{"formula": "chalcopyrite cadmium tin arsenide", "xc": "r2SCAN meta-GGA", "volume of the unit cell (16 atoms) [Å³]": 454.0}
{"formula": "FIrS", "sg": "R3m", "xc": "r2SCAN+D3(BJ)", "unit cell volume (hexagonal axes, Z = 3) [Å³]": 142.2}
{"formula": "Ga₃I₃SeTe₂Zn₃", "sg": "P31m", "xc": "HSE06+D3", "cell volume V [Å³]": 369.7, "number of formula units Z": 1, "volume per atom [Å³]": 30.81}
{"formula": "Mg3In2", "sg": "P-3m1", "xc": "PET-MAD-S 1.6 (machine-learned potential)", "cell volume (5 atoms) [Å³]": 124.7, "volume per atom [Å³]": 24.94}